First-principles data

We ran PBE on Fe2PI [P-6m2] and found that its unit cell volume is 69.93 Å³ and its number of atoms in the cell is 4.

We ran rev-vdW-DF2 on Ga2Se2Te [C2/m] and found that its unit cell volume is 248.0 Å³, its number of atoms in the cell is 10 and its volume per atom is 24.80 Å³.